PBEsol gives Sc$_{2}$O$_{3}$ (scandium oxide) [No. 148] a ΔE relative to C2/m of 10.42 meV/atom.